Computed values

Compound & Symmetry & Theory & Result \\
\hline
Ga2(HPO3)3 & P63/m & r2SCAN & Ga phonon band center 227 cm^-1; H phonon band center 1464 cm^-1; P phonon band center 600 cm^-1; O phonon band center 514 cm^-1 \\
Pd₁₆Se₇ & No. 217 & r2SCAN & ε″ (interband, 3 eV) 11; ε″ (interband, 5 eV) 7.0 \\
AlLuO₃ & No. 74 & r2SCAN & oxygen 2p occupation number per atom 5.1; centroid of the occupied O 2p PDOS (E_VBM = 0) -2.35 eV \\
O₂Pd & No. 166 & rVV10 & incompressibility 78 GPa \\